Computed values

According to GFN1-xTB (tight binding), GaAg7 [Fmmm, #69] (remark: without LO-TO splitting) has a highest phonon wavenumber at q = 0 (without LO–TO splitting) of 168 1/cm.
At the r2SCAN+U level, V2MgO4 [C2/c, #15] (remark: without LO-TO splitting) shows a highest phonon wavenumber at q = 0 (without LO–TO splitting) of 684 1/cm.
At the PET-OMat-S (machine-learned potential) level, Zr2Ta3Sc [P-62m, #189] (remark: without LO-TO splitting) shows a highest phonon wavenumber at q = 0 (without LO–TO splitting) of 234 1/cm.
At the r2SCAN+U level, Ni15Ti4O24 [P-3m1] (remark: without LO-TO splitting) shows a highest phonon wavenumber at q = 0 (without LO–TO splitting) of 792 1/cm.
According to PET-MAD-S 1.6 (machine-learned potential), Sn2InAu4Ag [Pmm2, #25] (remark: doubtful: it relaxed to a cell whose proportions differ from the given one's by over 8%; without LO-TO splitting) has a highest phonon wavenumber at q = 0 (without LO–TO splitting) of 153 1/cm.
According to LDA+U, OsP4 [C222_1, #20] (remark: without LO-TO splitting) has a highest phonon wavenumber at q = 0 (without LO–TO splitting) of 539 1/cm.
At the r2SCAN level, SrMoF6 [R-3] (remark: doubtful: the run may have ended in a false, metastable or unconverged electronic or spin state; without LO-TO splitting) shows a highest phonon wavenumber at q = 0 (without LO–TO splitting) of 641 1/cm.
According to r2SCAN+U, MoWO6 [P-1, #2] (remark: without LO-TO splitting) has a highest phonon wavenumber at q = 0 (without LO–TO splitting) of 1047 1/cm.
At the PET-OMat-S (machine-learned potential) level, Ga2AgNaTe4 [I-4, #82] (under biaxial strain of -0.75% in the (001) plane) (remark: without LO-TO splitting) shows a highest phonon wavenumber at q = 0 (without LO–TO splitting) of 195 1/cm.
At the r2SCAN+U level, inverse weberite MnVF5·2H2O (remark: without LO-TO splitting) shows a highest phonon wavenumber at q = 0 (without LO–TO splitting) of 3641 1/cm.
According to HSE06, Mo3CrC2N2 [P3m1, #156] (remark: without LO-TO splitting) has a highest phonon wavenumber at q = 0 (without LO–TO splitting) of 736 1/cm.
According to r2SCAN, MgSn2HgS4 [P2/m] (remark: without LO-TO splitting) has a highest phonon wavenumber at q = 0 (without LO–TO splitting) of 253 1/cm.
According to PBEsol, Pb3Cd3S2Se4 [P-3m1] (remark: without LO-TO splitting) has a highest phonon wavenumber at q = 0 (without LO–TO splitting) of 237 1/cm.
According to rVV10, Bi3S3O2 [I4/mmm, #139] ([100] axis strained uniaxially by -3%) (remark: without LO-TO splitting) has a highest phonon wavenumber at q = 0 (without LO–TO splitting) of 492 1/cm.
At the PET-OMat-S (machine-learned potential) level, Ti2Ni3Cu [P-3m1] (remark: without LO-TO splitting) shows a highest phonon wavenumber at q = 0 (without LO–TO splitting) of 276 1/cm.
According to r2SCAN+rVV10, InGa4Sb5 [R3m] (remark: without LO-TO splitting) has a highest phonon wavenumber at q = 0 (without LO–TO splitting) of 225 1/cm.